* hexagonal La5Bi3Br (space group P6_3/mcm, hexagonal): r²SCAN+rVV10 cell volume V 563.9 Å³, number of formula units Z 2
* hexagonal NiNb2N3 (space group P-62m, hexagonal): DFT (r2SCAN) cell volume V (Z = 1) 64.68 Å³, volume per atom 10.78 Å³
* hexagonal vanadium phosphide (space group P-6m2, hexagonal): DFT (PBEsol) cell volume V (Z = 1) 25.78 Å³
* BaSrCaRuO6 (space group I-4): DFT (PBEsol) cell volume V (20 atoms) 275.7 Å³, volume per atom 13.78 Å³
* tetragonal LiCu (space group P4/mmm, tetragonal): DFT (PBEsol) cell volume V 24.66 Å³, number of atoms in the cell 2
* trigonal LiCAF (space group P312, trigonal): PET-MAD-S 1.6+D3(BJ) (machine-learned potential) cell volume V (Z = 1) 103.0 Å³
* monoclinic IrCuAs2I2 (space group P2_1/c, monoclinic): PBE+D3(BJ) cell volume V 257.3 Å³, number of atoms in the cell 12
* monoclinic Ta2W2Ru (space group C2/m, monoclinic): vdW-DF-C09 cell volume V 160.5 Å³, number of formula units Z 2
* trigonal Mg2ZnO3 (space group P-3m1, trigonal): revTPSS cell volume V 57.31 Å³, number of atoms in the cell 6, volume per atom 9.551 Å³
* rhombohedral HfPtS2 (space group R-3m, rhombohedral): HISS cell volume V (hexagonal axes) 247.5 Å³, number of formula units Z 3
* tetragonal Zr2MoMg (space group P4/mmm, tetragonal): mBEEF cell volume V 81.12 Å³, number of atoms in the cell 4
* Mo3WPt8 (space group Immm): DFT (PBEsol) cell volume V 362.6 Å³, number of atoms in the cell 24